hexagonal Ti4PbSiN2 in P-6m2, hexagonal by HSE → calculated E_g 0.00 eV
Ca8P5Cl in I-4, at 300 K by r²SCAN → percentage ratio of third-order to harmonic forces under classical thermal sampling 16, percent of heat-carrying phonon scattering due to four-phonon processes 13, coherence contribution to lattice thermal conductivity in percent 19
orthorhombic GeS2, n-type carriers by r2SCAN + spin-orbit coupling → thermopower at 600 K for a doping level of 1e+18 cm⁻³ -700 μV/K, thermopower at 600 K for a doping level of 1e+19 cm⁻³ -501 μV/K, thermopower at 600 K for a doping level of 1e+20 cm⁻³ -304 μV/K, thermopower at 600 K for a doping level of 1e+21 cm⁻³ -118 μV/K
C8H24As6BiN2RbS12 in R-3 by r2SCAN+rVV10 → E_hull 51 meV atom⁻¹, atomization energy per atom 3.68 eV per atom, mass density 2.76 g cm⁻³, formation energy with SOC -0.234 eV per atom